{"formula": "amorphous Se-Ge-Sb-Si (23 at.% Ge, 18 at.% Sb and 18 at.% Si, balance Se)", "xc": "r2SCAN+rVV10", "remark": "a learned potential made the glass", "harmonic heat capacity (500 K) [J/(g K)]": 0.318, "harmonic heat capacity (600 K) [J/(g K)]": 0.321}